Calculated properties

Calculations on the barium gold antimonide BaAuSb [P-6m2, hexagonal] with PBEsol yield a formation energy of -0.92 eV/atom.
Calculations on the thallium cobalt manganese oxide TlCoMn3O8 [Cm, monoclinic] with r2SCAN+rVV10 yield a formation energy of -1.84 eV/atom.
Calculations on U2B2C [I4/mmm, tetragonal] with r2SCAN yield a formation energy of 0.00 eV/atom.
With r2SCAN, we obtain for Sr(O2)2 [I4/mcm] a formation energy of -1.06 eV/atom.